PBE0 run on orpiment (arsenious sulfide) finished: volume of the conventional unit cell (Z = 4) = 577.2 Å³, volume per atom = 28.86 Å³